Task: estimate the HSE06 result for Sr4BiSbO (Cmcm).
Answer: theoretical energy gap 1.5 eV

Q: What does r²SCAN give for hexagonal Ba5Ru2O9Br2 (P63/mmc, #194) (remark: The state that began with all its spins parallel has moments of quite other sizes, and lies 304 meV per spin above this order in r2SCAN, which is far more than in the model. So its spins don't follow the model, and none of these values can be relied on)?
A: The site-averaged Ru spin moment (incl. induced contributions) is 2.9 μ_B.

Q: What does HSE06 + SOC give for the Al0.3125Ga0.6875As0.25Sb0.75–Al0.75Ga0.25Sb heterointerface, pseudomorphic on InP0.625Sb0.375(001)?
A: The valence band lineup (Al0.3125Ga0.6875As0.25Sb0.75 measured from Al0.75Ga0.25Sb) is 0.163 eV, the theoretical band gap of Al0.3125Ga0.6875As0.25Sb0.75 is 0.694 eV and the theoretical band gap of Al0.75Ga0.25Sb is 1.378 eV.

Task: estimate the WC result for W3ReMn8 (P3m1) (remark: doubtful: it includes the strain energy of another functional's geometry).
Answer: ΔE_f -0.2 eV atom⁻¹